Calculated properties

| Formula | Space group | System | Method | Remark | Result | expt. |
|---|---|---|---|---|---|---|
| intermetallic CaIrSn<sub>3</sub> | I4mm, no. 107 | - | r2SCAN | - | resistivity times mean free path along worst axis 28.7 ×10⁻¹⁶ Ω m² | - |
| intermetallic ScNi<sub>2</sub>Zn<sub>10</sub> | Cmcm, no. 63 | - | r2SCAN | - | nearest neighbours (Ni–Zn) 2.44 Å; nearest neighbours (Sc–Zn) 2.94 Å | - |
| Mg<sub>5</sub>SSe<sub>4</sub> | R3m, no. 160 | - | PBEsol | - | volume 25.4 Å³/atom | - |
| stannite Cu<sub>2</sub>HgSnSe<sub>4</sub> | - | - | r2SCAN | - | density 6.41 g/cm³; energy above competing phases -1 meV/atom; cohesive energy 3.04 eV/atom | density = 6.47 g/cm³ (tetragonal) |
| yttrium aluminum carbide (Y<sub>2</sub>Al<sub>2</sub>C<sub>3</sub>) | R-3m, no. 166 | (01-18) face | r2SCAN | - | surface energy 1.64 J/m2 | - |
| strontium aluminum silicide (SrAl<sub>3</sub>Si) | I4mm, no. 107 | - | r2SCAN | - | formation energy -0.26 eV/atom | - |
| intermetallic LiTaIrGa | F-43m, no. 216 | - | r2SCAN+rVV10 | - | bulk modulus 198 GPa | - |
| Li<sub>12</sub>Ge<sub>2</sub>S<sub>5</sub> (01-18) | R-3m, no. 166 | - | r2SCAN | - | surface energy 0.48 J/m2 | - |
| strontium rhodium palladium arsenide (Sr<sub>2</sub>Rh<sub>3</sub>PdAs<sub>4</sub>) | P-4m2, no. 115 | - | r2SCAN | - | nearest neighbours (Rh–As) 2.47 Å; nearest neighbours (Pd–As) 2.56 Å; nearest neighbours (Sr–As) 3.26 Å | - |
| calcium indium telluride (CaInTe<sub>2</sub>) | P4/mmm, no. 123 | (111) face | r2SCAN+rVV10 | - | surface energy 0.53 J/m2 | - |
| La3MgO | Pmmm | - | r2SCAN+rVV10 | - | field gradient Vzz (Mg) 1.37 ×10²¹ V/m²; field gradient's asymmetry (Mg) 0.57; quadrupole coupling size (Mg) 6.59 MHz; highest NQR line (Mg) 1.87 MHz; field gradient Vzz (O) -2.34 ×10²¹ V/m²; field gradient's asymmetry (O) 0.30 | - |
| Rb<sub>6</sub>Au<sub>2</sub>OF | R-3m, no. 166 | - | r2SCAN+rVV10 | - | width of hyperbolic range 0.00 eV; mean interband ε2 from 800 to 2500 nm 4.3 | - |
| Sr<sub>3</sub>BN<sub>3</sub> | P6<sub>3</sub>/m, no. 176 | - | HSE06 | - | volume 17.2 Å³/atom | - |
| radium copper sulfide (RaCu<sub>2</sub>S<sub>2</sub>) | I4/mmm, no. 139 | - | HSE06 | - | theoretical band gap 1.67 eV | - |
| tungsten germanide (WGe) | P2<sub>1</sub>3, no. 198 | - | BEEF-vdW | - | theoretical band gap 0.00 eV | - |
| Ga<sub>5</sub>As<sub>5</sub>H<sub>5</sub>I<sub>2</sub>BrCl<sub>2</sub> | Pmn2<sub>1</sub>, no. 31 | - | HSE06+D3 | - | formation energy -0.41 eV/atom | - |
| tungsten chromium silicide (WCrSi<sub>4</sub>) | C2/m, no. 12 | - | r2SCAN | - | nearest neighbours (Si–Si) 2.50 Å; nearest neighbours (Cr–Si) 2.51 Å; nearest neighbours (W–Si) 2.58 Å | - |
| luzonite Ga3AlAs4 | P-43m | - | r2SCAN+rVV10 | - | density 4.93 g/cm³; energy above competing phases 3 meV/atom; cohesive energy 3.61 eV/atom | - |
| Ba<sub>2</sub>MgC<sub>6</sub>O<sub>6</sub>N<sub>6</sub> | R-3, no. 148 | holes in the valence band | HSE06 + spin-orbit coupling | The holes are so heavy that they may hop rather than move in bands, which the calculation assumes | Seebeck coefficient at 900 K (doping 1e+18 per cm³) 846 μV/K; Seebeck coefficient at 900 K (doping 1e+19 per cm³) 648 μV/K; Seebeck coefficient at 900 K (doping 1e+20 per cm³) 450 μV/K; Seebeck coefficient at 900 K (doping 1e+21 per cm³) 250 μV/K | - |
| VRh5Zn2 | I4/mmm | - | r2SCAN | - | electrons per atom (filled shells, V 3d) 3.7; band centre from the Fermi level (filled shells, V 3d) -2.35 eV; electrons per atom (filled shells, Rh 4d) 8.4; band centre from the Fermi level (filled shells, Rh 4d) -2.84 eV; electrons per atom (filled shells, Zn 3d) 10; band centre from the Fermi level (filled shells, Zn 3d) -7.19 eV | - |
| Ge<sub>2</sub>BiNbO<sub>6</sub> | R3, no. 146 | - | r2SCAN+rVV10 | - | lowest optical phonon at the zone centre (negative if imaginary) 32.42 cm⁻¹ | - |
| intermetallic BaPt<sub>2</sub>Zn<sub>3</sub> | Cmcm, no. 63 | - | r2SCAN | - | unscreened plasma energy of free electrons 3.30 eV; least unscreened plasma energy over polarisations 2.76 eV; lowest plasmon 10.90 eV; plasmonic quality −ε1/ε2 at 633 nm 0.32; sunlight absorbed by an opaque piece 40 %; daylight through a 10 nm film 31 % | - |
| beta-Si<sub>3</sub>N<sub>4</sub> | - | complex formed by substitutional P on the Si site and a Si vacancy (P<sub>Si</sub>–V<sub>Si</sub>) | HSE06 | P_Si–v_Si can rearrange into a lower defect; v_Si can rearrange into a lower defect | binding energy (positive if they attract) (Fermi level at mid-gap) 2.23 eV | - |
| hafnium titanium palladium antimonide (HfTi<sub>2</sub>Pd<sub>4</sub>Sb<sub>4</sub>) | I-42m, no. 121 | - | r2SCAN | - | static dielectric constant 22.9 | - |